According to r²SCAN, YAu₂Zn intermetallic (space group R3̄m, no. 166) has an unscreened free-carrier plasma energy ħω_p of 6.73 eV, a minimum Drude plasma frequency over polarization directions of 5.50 eV, a lowest volume plasmon energy Ep of 12.13 eV, a plasmonic quality factor −ε1/ε2 at 633 nm of 1.1, a solar energy absorption of an opaque layer of 29 % and a daylight transmittance of a 10 nm film of 42 %.